Calculated properties

At the r²SCAN level, Na2 S6 Se2 Sn1 Y4 [C2/m] shows a cell volume (Z = 2) of 747.6 Å³.